Calculations on monoclinic Pt$_3$Se$_4$TeS (Cm, No. 8) with rVV10 yield a lowest optical phonon at the zone centre (negative if imaginary) of 84.54 cm⁻¹.
With HSE06 + SOC, we obtain for p-type transport in tetragonal ScZrTaO$_6$ (P4$_2$nm, No. 102) a Seebeck coefficient at 600 K (doping 1e+18 per cm³) of 664 μV/K, a Seebeck coefficient at 600 K (doping 1e+19 per cm³) of 466 μV/K, a Seebeck coefficient at 600 K (doping 1e+20 per cm³) of 271 μV/K and a Seebeck coefficient at 600 K (doping 1e+21 per cm³) of 103 μV/K.
Calculations on rhombohedral Cu$_3$TaTeSe$_3$ (R3m, No. 160) with DFT (r2SCAN) yield a nearest neighbours (Ta–Se) of 2.44 Å, a nearest neighbours (Cu–Se) of 2.45 Å and a nearest neighbours (Cu–Te) of 2.60 Å.
Calculations on trigonal Ag$_3$PO$_4$ (P$\bar{3}$m1, No. 164) (+0.5% [11$\bar{2}$0] uniaxial strain) with hybrid DFT (HSE06) yield a lattice constant a of 6.830 Å, a lattice constant c of 5.734 Å, a density of 5.980 g/cm³, a mean distance to the nearest neighbour of 1.813 Å, a shortest distance from Ag to its first shell of neighbours of 2.260 Å and a longest distance from Ag to its first shell of neighbours of 2.674 Å. Experiment gives unstrained Ag3PO4 (P-43n) a density of 6.37 g/cm³.
With DFT (r2SCAN), we obtain for cubic Co$_2$VGe (Fm$\bar{3}$m, No. 225) a magnetic moment of 0.75 μB/atom.
Calculations on tetragonal ordered In$_{0.1}$Ga$_{0.1}$Al$_{0.8}$N (P4/m, No. 83) with DFT-PBEsol yield a volume of 8.9 Å³/atom.
Calculations on cubic TmNiSb (F$\bar{4}$3m, No. 216) (T = 600 K) with DFT (r2SCAN) yield a frequency below which heat is carried in 100 nm grains (50%) of 79 cm-1 and a frequency below which heat is carried in 100 nm grains (90%) of 148 cm-1.
With DFT (r2SCAN), we obtain for hexagonal Zr$_2$Zn$_3$Al (P6$_3$/mmc, No. 194) a states at the Fermi level per eV per atom of its element (Zr 4d) of 0.76, a states at the Fermi level per eV per atom of its element (Zn 3d) of 0.011 and a states at the Fermi level per eV per atom of its element (Al 3p) of 0.13.
Calculations on tetragonal Y$_2$Pd$_9$In (P4/mmm, No. 123) with DFT (r2SCAN) yield an absorption of a small sphere in water (400 to 700 nm) of 12 μm²/μm³ and an absorption of a small sphere in water (700 to 1350 nm) of 6.0 μm²/μm³.
Calculations on NbWS3Se (Pm) with r²SCAN+D3(BJ)+SOC yield a density of states within about 0.4 eV of the Fermi level of 0.398 states/eV per atom.
With DFT (r2SCAN), we obtain for Mg2Al3 (R-3m) a states at the Fermi level per eV per atom of its element (Al 3p) of 0.28.
With DFT (r2SCAN), we obtain for orthorhombic Mn$_2$NiPt$_5$ (Pbam, No. 55) a site moments (Mn) of 3.97 μB and a site moments (Ni) of 1.00 μB.
With r²SCAN+rVV10, we obtain for orthorhombic C$_6$H$_7$N$_3$O$_3$ (P2$_1$2$_1$2$_1$, No. 19) an energy above hull of 459 meV/atom, a cohesive energy of 4.62 eV/atom and a density of 1.65 g/cm³.
Calculations on spinel MgAl$_2$S$_4$ (temperature: 300) with r²SCAN+rVV10 yield a lattice thermal conductivity along c at 300 K by the Boltzmann equation in r2SCAN of 11.14 W/(m K).
With DFT (r2SCAN), we obtain for monoclinic Sc$_4$W$_2$In$_3$C$_3$ (C2/c, No. 15) an elastic constant (C46) of -2.0 GPa.
With DFT (r2SCAN), we obtain for the (10$\bar{1}$4) face of rhombohedral HfGa$_8$C$_7$ (R$\bar{3}$m, No. 166) an adsorption energy of whole H2 in r2SCAN of -0.10 eV.
Calculations on orthorhombic LaPt$_4$Si (Cmmm, No. 65) with hybrid DFT (HSE06) yield a calculated band gap of 0.00 eV.
Calculations on Mg3BiSb (P3m1) with r²SCAN and r²SCAN+rVV10 yield a highest polar longitudinal frequency of 250 cm-1.
Calculations on rhombohedral LaCuO$_2$ (01$\bar{1}$2) covered by cubic Ge (100) with r²SCAN+rVV10 with HSE06 band edges yield a valence offset (film less substrate) of 2.38 eV and a conduction offset (film less substrate) of -0.767 eV.
With DFT (r2SCAN), we obtain for tetragonal Fe$_3$RuRh$_{12}$ (P4/mmm, No. 123) an electrons per atom (filled shells, Fe 3d) of 6.4, a band centre from the Fermi level (filled shells, Fe 3d) of -3.67 eV, an electrons per atom (filled shells, Ru 4d) of 7.1, a band centre from the Fermi level (filled shells, Ru 4d) of -3.14 eV, an electrons per atom (filled shells, Rh 4d) of 8.2 and a band centre from the Fermi level (filled shells, Rh 4d) of -2.97 eV.
With DFT (r2SCAN), we obtain for K2NiF4-type Sr$_2$MoO$_4$ a largest atomic moment of 0.85 μB, a magnetisation of 0.00 T, a size of the spin polarisation at Fermi level of 0.00 % and a lead of parallel spins over the best other order of -72 meV per magnetic atom.
Calculations on the Nb 3d core level of orthorhombic Sr$_2$Nb$_2$O$_7$ (Cmcm, No. 63) (reference: niobium, in space group 229) with DFT (r2SCAN) yield a binding energy from the valence band top of 204.85 eV, a binding energy shift of 2.55 eV, an initial state part of the shift of 0.69 eV and a screening part of the shift of 1.86 eV.
With DFT (r2SCAN), we obtain for rhombohedral In$_4$PBiSb$_2$ (R3m, No. 160) a lowest optical phonon at the zone centre (negative if imaginary) of 24.66 cm⁻¹.
Calculations on a Ba self-interstitial ($\mathrm{Ba_{i}}$) in triclinic Ba$_3$Nb$_2$O$_2$(PO$_4$)$_4$ (P$\bar{1}$, No. 2) with r²SCAN with HSE06 band edges (remark: further charges may be stable) yield a transition level above valence band (+2/+1) of 3.74 eV.
With r²SCAN, Reuss's bound at 300 K, we obtain for monoclinic AlNbO$_4$ a Reuss bulk modulus at 300 K by r2SCAN of 187.2 GPa.
Calculations on post-perovskite CaSnO$_3$ (+1% [100] uniaxial strain) with r²SCAN+D3(BJ)-ATM yield a calculated smallest direct gap of 3.289 eV.
With DFT-PBEsol, we obtain for cubic MnV$_2$O$_4$ (Fd$\bar{3}$m, No. 227) an elastic constant C33 of 233 GPa, an elastic constant C44 of 34.9 GPa and an elastic constant C66 of 34.9 GPa.
With r²SCAN+rVV10, we obtain for cubic GaAs (110) with an orthorhombic LiC (101) overlayer a work of separation of 0.54 J/m², a shortest distance across of 2.03 Å and an interface dipole of -1.30 eV.
With r²SCAN+rVV10, we obtain for orthorhombic La$_2$YMgTe$_5$ (Cmc2$_1$, No. 36) a nearest neighbours (Mg–Te) of 2.67 Å, a nearest neighbours (Y–Te) of 3.04 Å and a nearest neighbours (La–Te) of 3.28 Å.
Calculations on the (100) face of orthorhombic DyAuAl (Pnma, No. 62) (Dy termination above Al) with DFT (r2SCAN) yield an outer atoms move out from slab middle (Dy) of -0.31 Å.
With DFT (r2SCAN), we obtain for orthorhombic Ba$_2$MoO$_5$ (Pna2$_1$, No. 33) a nearest neighbours (Mo–O) of 1.79 Å and a nearest neighbours (Ba–O) of 2.63 Å.
Calculations on tetragonal FeRh$_2$Zn (P4/mmm, No. 123) with DFT (r2SCAN) yield a mean interband ε2 from 800 to 2500 nm of 40.